Calculated properties

When orthorhombic BPtRh (space group Fdd2) is calculated with DFT-r2SCAN, the density of states at the Fermi level with spin-orbit coupling is 0.48 per eV per atom and the spin-orbit-corrected cohesive energy E_coh is 5.86 eV atom⁻¹.
When monoclinic MoSe6Ta2 (space group C2/m) is calculated with r2SCAN+rVV10, the density of states at the Fermi level with spin-orbit coupling is 0.29 per eV per atom.
When orthorhombic As3PtSr2 (space group Fmmm) is calculated with r2SCAN+rVV10, the density of states at the Fermi level with spin-orbit coupling is 0.32 per eV per atom.
When tetragonal MnPt2 (space group I41/amd) is calculated with DFT-r2SCAN, the density of states at the Fermi level with spin-orbit coupling is 0.37 per eV per atom and the spin-orbit-corrected cohesive energy E_coh is 5.08 eV atom⁻¹.
We ran DFT-r2SCAN on monoclinic Ca3N6UZr2 (space group C2/m) and found that its density of states at the Fermi level with spin-orbit coupling is 0.27 per eV per atom.
We ran DFT-r2SCAN on hexagonal ordered W0.5Mo0.5MnP2 (space group P-6m2) and found that its density of states at the Fermi level with spin-orbit coupling is 0.43 per eV per atom.
We ran r2SCAN+rVV10 on rhombohedral S8TaTi3 (space group R-3m) and found that its density of states at the Fermi level with spin-orbit coupling is 0.37 per eV per atom and its spin-orbit-corrected cohesive energy E_coh is 5.35 eV atom⁻¹.